Simulation summary

Crystal & Symmetry & Functional & Result \\
\hline
MgWPt6 intermetallic & P4/mmm, #123 & DFT (r2SCAN) & mean Mg Bader volume 5.1 Å^3; mean W Bader volume 12.3 Å^3; mean Pt Bader volume 17.4 Å^3 \\
Ta2FeRh9 intermetallic & P4/mmm, #123 & DFT (r2SCAN) & mean Ta Bader volume 12.0 Å^3; mean Fe Bader volume 10.2 Å^3; mean Rh Bader volume 15.1 Å^3 \\
rubidium technetium oxide (Rb5Tc2O6) & C2/c, #15 & DFT (r2SCAN) & mean Rb Bader volume 26.7 Å^3; mean Tc Bader volume 15.5 Å^3; mean O Bader volume 18.3 Å^3 \\
HfZr3CN3 & Pm-3m & DFT (r2SCAN) & mean Hf Bader volume 11.6 Å^3; mean Zr Bader volume 11.3 Å^3; mean C Bader volume 14.0 Å^3; mean N Bader volume 12.7 Å^3 \\
La2Pd4AlSn intermetallic & P-3m1, #164 & DFT (r2SCAN) & mean La Bader volume 21.9 Å^3; mean Pd Bader volume 23.1 Å^3; mean Al Bader volume 13.2 Å^3; mean Sn Bader volume 22.9 Å^3 \\
rhodium aluminum silicide (Rh4AlSi3) & R3, #146 & DFT (r2SCAN) & mean Rh Bader volume 16.8 Å^3; mean Al Bader volume 4.8 Å^3; mean Si Bader volume 10.9 Å^3 \\
potassium gallium bismuth hydride (KGaBiH) & P3m1, #156 & r²SCAN+rVV10 & mean K Bader volume 21.9 Å^3; mean Ga Bader volume 21.2 Å^3; mean Bi Bader volume 46.0 Å^3; mean H Bader volume 11.8 Å^3 \\
iron nickel copper germanide (FeNiCuGe2) & Pmma, #51 & DFT (r2SCAN) & mean Fe Bader volume 11.1 Å^3; mean Ni Bader volume 11.1 Å^3; mean Cu Bader volume 11.8 Å^3; mean Ge Bader volume 15.8 Å^3 \\
ScMgNiRh intermetallic & P4mm, #99 & DFT (r2SCAN) & mean Sc Bader volume 10.2 Å^3; mean Mg Bader volume 5.5 Å^3; mean Ni Bader volume 21.0 Å^3; mean Rh Bader volume 24.1 Å^3 \\
yttrium iridium carbide (Y3IrC4) & Immm, #71 & DFT (r2SCAN) & mean Y Bader volume 13.8 Å^3; mean Ir Bader volume 18.9 Å^3; mean C Bader volume 12.8 Å^3 \\
Ca3ScHf2P6 & C2/m & DFT (r2SCAN) & mean Ca Bader volume 13.3 Å^3; mean Sc Bader volume 10.7 Å^3; mean Hf Bader volume 13.4 Å^3; mean P Bader volume 29.4 Å^3 \\
barium strontium tin antimonide (Ba2SrSn2Sb4) & C2/m, #12 & r²SCAN+rVV10 & mean Ba Bader volume 30.6 Å^3; mean Sr Bader volume 21.1 Å^3; mean Sn Bader volume 29.6 Å^3; mean Sb Bader volume 43.9 Å^3 \\
Y6Si2TeSe3 & C2/m, #12 & r²SCAN+rVV10 & mean Y Bader volume 16.2 Å^3; mean Si Bader volume 34.3 Å^3; mean Te Bader volume 37.7 Å^3; mean Se Bader volume 32.9 Å^3 \\
samarium palladium silicide (Sm4Pd4Si3) & C2/c, #15 & DFT (r2SCAN) & mean Sm Bader volume 18.6 Å^3; mean Pd Bader volume 21.8 Å^3; mean Si Bader volume 19.6 Å^3 \\
Sc5AgIn4 intermetallic & P4/mmm, #123 & DFT (r2SCAN) & mean Sc Bader volume 13.5 Å^3; mean Ag Bader volume 26.6 Å^3; mean In Bader volume 31.2 Å^3 \\
Sr2CuF6 & I4/mmm & r²SCAN+U & mean Sr Bader volume 17.0 Å^3; mean Cu Bader volume 8.1 Å^3; mean F Bader volume 13.1 Å^3 \\
cesium palladium sulfide (CsPdS) & C2/m, #12 & r²SCAN+rVV10 & mean Cs Bader volume 36.8 Å^3; mean Pd Bader volume 21.2 Å^3; mean S Bader volume 28.7 Å^3 \\
NbRh2Zn intermetallic & Pmmn, #59 & DFT (r2SCAN) & mean Nb Bader volume 12.6 Å^3; mean Rh Bader volume 17.0 Å^3; mean Zn Bader volume 11.6 Å^3 \\
Y3PdTe2 & C2/m & r²SCAN+rVV10 & mean Y Bader volume 16.8 Å^3; mean Pd Bader volume 35.2 Å^3; mean Te Bader volume 40.2 Å^3 \\
rubidium lead bromide (Rb2PbBr4) & Pbam, #55 & r²SCAN+rVV10 & mean Rb Bader volume 28.2 Å^3; mean Pb Bader volume 26.0 Å^3; mean Br Bader volume 42.4 Å^3 \\
IrZn2Al intermetallic & I4/mmm, #139 & DFT (r2SCAN) & mean Ir Bader volume 24.0 Å^3; mean Zn Bader volume 12.3 Å^3; mean Al Bader volume 6.1 Å^3 \\
strontium tantalum molybdenum oxide (Sr2TaMoO6) & P21/c, #14 & r²SCAN+U & mean Sr Bader volume 16.0 Å^3; mean Ta Bader volume 8.8 Å^3; mean Mo Bader volume 11.9 Å^3; mean O Bader volume 13.1 Å^3 \\
barium bismuth copper oxide (Ba2BiCu3O6) & P4/mmm, #123 & r²SCAN+U & mean Ba Bader volume 23.8 Å^3; mean Bi Bader volume 16.4 Å^3; mean Cu Bader volume 13.9 Å^3; mean O Bader volume 12.6 Å^3 \\
Ni3(BO3)2 & Pnnm, #58 & r²SCAN+U & mean Ni Bader volume 9.0 Å^3; mean B Bader volume 1.4 Å^3; mean O Bader volume 11.8 Å^3 \\